Computed values

Within r2SCAN+U, rhombohedral Sr$_3$CaCoO$_6$ (R-3c) is found to have a cobalt site moment of 1.13 μB and an oxygen site moment of -0.03 μB. tetragonal FePt$_6$Cu$_2$ (P4$_2$/mnm) was studied in r²SCAN, where its iron site moment equals 3.53 μB and its copper site moment equals 0.05 μB. Within r²SCAN, Ba2SrAg (Cmcm) is found to have a strontium site moment of 0.04 μB. TiNbPdZn (P4mm) was studied in r²SCAN, where its titanium site moment equals 0.46 μB. Within r²SCAN, triclinic MoNi$_3$Pt (P-1) is found to have a platinum site moment of 0.07 μB. tetragonal Fe$_2$Co$_4$Zn$_2$C (I4/mmm) was studied in r²SCAN, where its iron site moment equals 2.57 μB, its cobalt site moment equals 1.31 μB, its zinc site moment equals -0.08 μB and its carbon site moment equals -0.17 μB. Within r2SCAN+U, trigonal BaInCr$_2$O$_8$ (P-3) is found to have a chromium site moment of 0.43 μB. hexagonal LaMn$_2$Ir$_3$ (P6/mmm) was studied in r²SCAN, where its lanthanum site moment equals -0.06 μB and its manganese site moment equals 3.49 μB. orthorhombic HfNiRhPd (Pmmm) was studied in r²SCAN, where its hafnium site moment equals -0.06 μB, its nickel site moment equals 0.50 μB, its rhodium site moment equals 0.20 μB and its palladium site moment equals 0.10 μB. V3Ru2Rh (P4/mmm) was studied in r²SCAN, where its ruthenium site moment equals -0.25 μB and its rhodium site moment equals 0.37 μB.